r2SCAN+rVV10 with HSE06 band edges run on MgHg2Se3 (space group Imm2), Hg on the Mg site (HgMg), Δμ at the growth limit of lowest defect ΔHf finished: charge-state 0 formation energy (EF at the VB maximum) = 0.00 eV
r2SCAN with HSE06 band edges run on Ba2PtZrO6 (space group Fm-3m), Pt monovacancy (VPt), Δμ at the growth limit of lowest defect ΔHf (remark: further charges may be stable) finished: charge-state +2 formation energy (EF at the VB maximum) = 6.20 eV, charge-state 0 formation energy (EF at the VB maximum) = 6.46 eV, charge-state -1 formation energy (EF at the VB maximum) = 7.59 eV, charge-state -2 formation energy (EF at the VB maximum) = 9.03 eV, charge-state -3 formation energy (EF at the VB maximum) = 9.15 eV, charge-state -4 formation energy (EF at the VB maximum) = 10.12 eV
r2SCAN with HSE06 band edges run on CaBi2O4 (space group C2/m), Cl-for-O substitution (ClO), 4i, frac. coords. 0.37 0 0.04, growth conditions minimizing the defect's E_form (remark: further charges may be stable) finished: charge-state +1 formation energy (EF at the VB maximum) = -0.77 eV, charge-state 0 formation energy (EF at the VB maximum) = 1.85 eV, charge-state -1 formation energy (EF at the VB maximum) = 4.86 eV
r2SCAN+rVV10 with HSE06 band edges run on CaAl2Si2-type BaCd2As2, Li-for-Cd substitution (LiCd), Δμ at the growth limit of lowest defect ΔHf finished: charge-state 0 formation energy (EF at the VB maximum) = 0.35 eV, charge-state -1 formation energy (EF at the VB maximum) = 0.36 eV
r2SCAN with HSE06 band edges run on arsenopyrite-type FeSbS, P-for-S substitution (PS), Δμ at the growth limit of lowest defect ΔHf finished: charge-state 0 formation energy (EF at the VB maximum) = 0.27 eV, charge-state -1 formation energy (EF at the VB maximum) = 0.85 eV
r2SCAN+rVV10 with HSE06 band edges run on BiSb3Se6 (space group P21/m), Cr-for-Sb substitution (CrSb), 2e (0.35, 0.25, 0.93), under optimal growth conditions for forming this defect (remark: further charges may be stable) finished: charge-state +2 formation energy (EF at the VB maximum) = 0.55 eV, charge-state 0 formation energy (EF at the VB maximum) = 0.20 eV, charge-state -1 formation energy (EF at the VB maximum) = 1.14 eV
r2SCAN with HSE06 band edges run on Sc3InS6 (space group R3), interstitial Sc, in the growth that favours it most (remark: further charges may be stable) finished: charge-state +3 formation energy (EF at the VB maximum) = -3.70 eV, charge-state +2 formation energy (EF at the VB maximum) = -2.13 eV, charge-state +1 formation energy (EF at the VB maximum) = -0.44 eV
r2SCAN+rVV10 with HSE06 band edges run on α-GeTe (space group R3m), interstitial Mn, in the growth that favours it most (remark: further charges may be stable) finished: charge-state +1 formation energy (EF at the VB maximum) = 1.58 eV
r2SCAN with HSE06 band edges run on ordered Hf0.5Zr0.5O2 (space group P21), Sb-for-Zr substitution (SbZr), Δμ at the growth limit of lowest defect ΔHf finished: charge-state +1 formation energy (EF at the VB maximum) = -2.16 eV, charge-state 0 formation energy (EF at the VB maximum) = 1.24 eV, charge-state -1 formation energy (EF at the VB maximum) = 4.13 eV
r2SCAN+rVV10 with HSE06 band edges run on BaAu2SnS4 (space group C2221), Sn monovacancy (VSn), Δμ at the growth limit of lowest defect ΔHf finished: charge-state 0 formation energy (EF at the VB maximum) = 1.82 eV, charge-state -2 formation energy (EF at the VB maximum) = 3.36 eV, charge-state -4 formation energy (EF at the VB maximum) = 6.12 eV
r2SCAN with HSE06 band edges run on half-Heusler HfCoSb (space group F-43m), Hf vacancy, in the growth that favours it most finished: charge-state +1 formation energy (EF at the VB maximum) = 1.81 eV, charge-state -1 formation energy (EF at the VB maximum) = 2.38 eV, charge-state -2 formation energy (EF at the VB maximum) = 3.49 eV, charge-state -3 formation energy (EF at the VB maximum) = 4.63 eV, charge-state -4 formation energy (EF at the VB maximum) = 5.92 eV
r2SCAN with HSE06 band edges run on BiCuOSe (space group P4/nmm), Se vacancy, in the growth that favours it most (remark: further charges may be stable) finished: charge-state +2 formation energy (EF at the VB maximum) = 0.58 eV, charge-state 0 formation energy (EF at the VB maximum) = 2.07 eV
r2SCAN with HSE06 band edges run on BiCuW2O8 (space group P-1), Mg on Cu's site, in the growth that favours it most (remark: further charges may be stable) finished: charge-state 0 formation energy (EF at the VB maximum) = 1.62 eV
r2SCAN with HSE06 band edges run on Zn2SiO4-III (space group Pnma), O interstitial (O(i)), Δμ at the growth limit of lowest defect ΔHf finished: charge-state +2 formation energy (EF at the VB maximum) = 2.18 eV, charge-state +1 formation energy (EF at the VB maximum) = 1.98 eV, charge-state 0 formation energy (EF at the VB maximum) = 3.33 eV, charge-state -1 formation energy (EF at the VB maximum) = 6.00 eV, charge-state -2 formation energy (EF at the VB maximum) = 9.91 eV
r2SCAN with HSE06 band edges run on andalusite (Al2SiO5), Si monovacancy (VSi), Δμ at the growth limit of lowest defect ΔHf (remark: further charges may be stable) finished: charge-state -4 formation energy (EF at the VB maximum) = 22.49 eV
r2SCAN with HSE06 band edges run on ZnPtF6 (space group R-3), Li on Zn's site, in the growth that favours it most (remark: further charges may be stable) finished: charge-state 0 formation energy (EF at the VB maximum) = 0.39 eV, charge-state -1 formation energy (EF at the VB maximum) = 1.87 eV